First-principles data

G₀W₀@r2SCAN predicts that In2SnTe (I-42d) has a minimum direct gap from r²SCAN-based G₀W₀ of 0.23 eV and an offset of the smallest direct gap above the band gap in G0W0 starting from r2SCAN of 0.00 eV.
G₀W₀@r2SCAN predicts that PdSiS3 (Pbam) (start: r²SCAN) has a minimum direct gap from r²SCAN-based G₀W₀ of 2.61 eV and an offset of the smallest direct gap above the band gap in G0W0 starting from r2SCAN of 0.19 eV.